Computed values

DFT (r2SCAN) run on Re5B7 (P63/mmc) finished: magnetic moment per formula unit = 0.00 μB
r²SCAN+rVV10 run on chalcopyrite ZnGeAs₂ (No. 122) finished: magnetic moment per formula unit = 0.00 μB
r²SCAN+rVV10 run on CsAuPuSe₃ (cesium gold plutonium selenide) (No. 63) finished: magnetic moment per formula unit = 0.00 μB
hybrid DFT (HSE06) run on ZrSn₂O₆ (zirconium tin oxide) (No. 162) finished: magnetic moment per formula unit = 0.00 μB
r²SCAN+U+rVV10 run on calcium-ferrite-type Cr₂NaO₄ finished: magnetic moment per formula unit = 5.00 μB
DFT (r2SCAN) run on Mg-Mn-Rh compound MgMn₄Rh₅ (No. 123) finished: magnetic moment per formula unit = 0.00 μB
DFT (r2SCAN) run on cubic TiLaO₃ (No. 221) finished: magnetic moment per formula unit = 0.00 μB
r²SCAN+D4 run on LiYBr (lithium yttrium bromide) (No. 166) finished: magnetic moment per formula unit = 0.00 μB
r²SCAN+rVV10 run on Ba2CdGe2O7 (P-421m) finished: magnetic moment per formula unit = 0.00 μB
PW91 run on Ni2AlFe (P4/mmm) (remark: another spin order may be lower) finished: magnetic moment per formula unit = 3.35 μB
DFT (r2SCAN) run on Ca₃BiF₄ (calcium bismuth fluoride) (No. 123) finished: magnetic moment per formula unit = 0.00 μB
r²SCAN+U run on LaNiF₇ (lanthanum nickel fluoride) (No. 4) finished: magnetic moment per formula unit = 0.00 μB
DFT (r2SCAN) run on SrNiO₂ (strontium nickel oxide) (No. 19) finished: magnetic moment per formula unit = 0.00 μB
DFT (PBEsol) run on PuOF (No. 129) (remark: other calculations of this phase find no net moment) finished: magnetic moment per formula unit = 5.00 μB
PBE+D3 run on FeGe₂ (iron germanide) (No. 140) (remark: in its own antiferromagnetic order) finished: magnetic moment per formula unit = 0.00 μB
DFT (r2SCAN) run on Rb₂K₂F₅ (rubidium potassium fluoride) (No. 64) finished: magnetic moment per formula unit = 1.00 μB
DFT (r2SCAN) run on YTi₂N₂ (yttrium titanium nitride) (No. 71) finished: magnetic moment per formula unit = 0.00 μB
r²SCANh run on perovskite MnGdO₃ finished: magnetic moment per formula unit = 3.0 μB
r²SCANh run on MgCd7Be8O16 (I-4) finished: magnetic moment per formula unit = 0.00 μB
r²SCAN+U run on LiCaNiF₆ (lithium calcium nickel fluoride) (No. 163) finished: magnetic moment per formula unit = 0.00 μB
revPBE run on La3FeAl2O9 (P4/mmm) (remark: doubtful: the k-mesh, or the interpolation on it, may be too coarse; another spin order may be lower) finished: magnetic moment per formula unit = 2.50 μB
DFT (r2SCAN) run on Mn₂TaGeC₂ (No. 194) finished: magnetic moment per formula unit = 0.00 μB
r²SCAN+U run on MnTiF₆ (manganese titanium fluoride) (No. 225) finished: magnetic moment per formula unit = 0.00 μB
r²SCAN+U+rVV10 run on Mn₂SnBr₆ (manganese tin bromide) (No. 58) finished: magnetic moment per formula unit = 0.00 μB